Computed values

MACE-MPA-0 (machine-learned potential) predicts that YGa2 (P6/mmm) has a unit-cell volume of 63.47 Å³ and a number of atoms in the cell of 3.